Simulation summary

Crystal & Space group & System & Theory & Remark & Electronic heat capacity coefficient γ [mJ/(mol K²)] \\
\hline
RhPt2Ga2 & P-3m1 & (0001) surface, 10.4 Å film & PBEsol+DMFT & - & 4.480 \\
rhombohedral Sc$_{2}$Pd$_{3}$In$_{2}$ & R$\bar{3}$m, rhombohedral & - & PBEsol+DMFT & - & 6.384 \\
orthorhombic FeCo$_{2}$Al$_{8}$ & Immm, orthorhombic & - & PBEsol+DMFT & not the ground state & 15.73 \\
TiTaAl4 & Amm2 & - & PBEsol+DMFT & - & 6.174 \\
cubic Ru$_{4}$Cu$_{3}$NiP$_{4}$ & P$\bar{4}$3m, cubic & on the lattice of Ru4NiPd3P4 & PBEsol+DMFT & - & 15.76 \\
Rh3Ru5 & P2/m & - & PBEsol+DMFT & - & 21.880 \\
monoclinic HfTiSe$_{2}$Te$_{2}$ & C2/m, monoclinic & - & PBEsol+DMFT & - & 3.966 \\
tetragonal CoPt$_{12}$Li$_{3}$ & P4/mmm, tetragonal & - & PBEsol+DMFT & - & 55.30 \\